Computed values

NbP8Ta6V (Pmm2, #25) by DFT (PBEsol) -> bulk modulus 213 GPa
FeMo2Mn (F-43m) by hybrid DFT (HSE06) (remark: doubtful) -> ΔH_f 0.39 eV/atom
Cd2Na3S6Sb (C2/m, #12) by DFT (r2SCAN) -> mean atomic volume 21.2 Å^3/atom
Heusler Co2FeGa by PBEsol+DMFT -> largest long-lived d-shell local moment in the paramagnetic state 2.600 Bohr magnetons, maximum equal-time d-shell moment 2.801 Bohr magnetons
cubic Y2O3 (Ia-3), Ca on Y's site next to a vacancy of Y by PBE0 (remark: Ca_Y–v_Y(+2) can rearrange into a lower defect; the host may rearrange around Ca_Y–v_Y(+2); the host may rearrange around Ca_Y–v_Y(+1)) -> trap level E_t − E_v (2+/+) 0.71 eV
Ba2SrRhO6 (Fm-3m) by hybrid DFT (HSE06) -> electronic dielectric constant 5.38, optical refractive index 2.32, optical birefringence 0.000, reflectance R (hν < E_g) 0.158, electronic contribution to the polarizability 22.1 Å³ per formula unit
Br6HgNa2Pb (R3, #146) by r2SCAN+rVV10 -> computed smallest same-k valence-to-conduction gap with SOC 2.38 eV
C5H5NICl (P-1, #2) by r2SCAN+rVV10 -> Bader volume averaged over C sites 10.4 Å3, Bader volume averaged over H sites 5.2 Å3, Bader volume averaged over N sites 13.2 Å3, Bader volume averaged over I sites 53.6 Å3, Bader volume averaged over Cl sites 30.3 Å3
AlGd3O6 (Cmc21, #36), at 600 kelvin by DFT (r2SCAN) -> lattice thermal conductivity κ_L of an individual 100 nm crystallite along the a axis 1.9 W/(m K), intragranular κ_lat along the b axis (grain size 100 nm) 1.7 W/(m K), κ_L along c in a single 100 nm grain 2.5 W/(m K)
CaAl4O7 (C2/c) by PET-MAD (a learned potential that was trained on r2SCAN), at its own relaxed structure and not DFT's -> ΔH_f -3.32 eV/atom; vs measured: formation enthalpy -4004 kJ/mol (298 K)
InLiTe2 (P-3m1, #164) by DFT (PBEsol) -> softest optical mode frequency at q = 0 (negative if unstable) 85.12 1/cm
F-43m CdS(110) with a P21/c As2S3(010) overlayer by r2SCAN+rVV10 -> work per unit area to separate the interface into two free surfaces 0.36 J/m², minimum interfacial distance 3.07 Å, interface dipole Δ -0.48 eV
MgS4SiTl2 (I-42m, #121) by DFT (PBEsol) -> conduction-band effective mass 0.29 m_0
O4OsSc (P-421m, #113) by DFT (r2SCAN) -> volumetric mass density 7.26 g/cc, E_compound − E_competing phases 7 meV per atom, cohesive energy E_c 6.18 eV/atom
Cd2Se3Zn (Imm2, #44), at 300 kelvin by r2SCAN+rVV10 -> lattice thermal conductivity κ_L of an individual 100 nm crystallite along the a axis 3.0 W/(m K), intragranular κ_lat along the b axis (grain size 100 nm) 2.3 W/(m K), κ_L along c in a single 100 nm grain 2.4 W/(m K)
C10H8Br2Cl2N2Pt (P-1, #2) by r2SCAN+rVV10 -> distance to the convex hull 288 meV per atom, cohesive energy E_c 4.78 eV/atom, volumetric mass density 3.03 g/cc, ΔH_f (incl. SOC) -0.090 eV/atom